First-principles data

When Mg2Mn3O8 (space group C2/m) is calculated with DFT (r2SCAN), the cell volume (26 atoms) is 261.0 Å³.